Formula  Symmetry  Case  Method  Remark  Result
Na2MgSi5O12 pyroxene  -  -  r2SCAN  -  bulk over shear modulus 1.60; longitudinal sound speed 8.52 km/s; transverse sound speed 4.97 km/s; mean sound speed 5.51 km/s; Debye temperature 758 K; minimum lattice thermal conductivity 2.2 W/(m K)
Ni2Ir  #63  -  r2SCAN  -  density 14.32 g/cm³; energy above competing phases 29 meV/atom; cohesive energy 5.46 eV/atom; states at Fermi level 0.83 per eV per atom
TiPtSi2  #31  (100) surface, d_slab = 10.0 Å  r²SCAN+SOC  doubtful: it includes the strain energy of another functional's geometry  surface energy 1.11 J/m²
Na2AgAsO4  #31  -  r2SCAN  -  formation energy -1.49 eV per atom